With DFT (r2SCAN), we obtain for trigonal Ba₃Ta₂CrO₉ (P-3m1, No. 164) (ε_[0001] = +2%, uniaxial) (remark: doubtful) a DOS spin polarization near E_F of -57.62 %.

With DFT (PBEsol), we obtain for Fe2Ni (P-3m1) (-3% biaxial strain in the (11-20) plane) (remark: doubtful) a DOS spin polarization near E_F of -25.77 % and a strain energy per atom of 24.07 meV per atom.

With r2SCAN+D3(BJ), we obtain for trigonal HfTiBr₃Cl₃ (P-31m, No. 162) (periodic 2/2 multilayer) (remark: doubtful: the k-mesh, or the interpolation on it, may be too coarse) a DOS spin polarization near E_F of 75.09 % and a maximum local spin moment of 1.299 μB.

Calculations on Fe substituting for Cu in Pd7Cu (Fm-3m) (1 in 4) with hybrid DFT (HSE06) yield a DOS spin polarization near E_F of -69.08 % and a maximum local spin moment of 3.889 μB.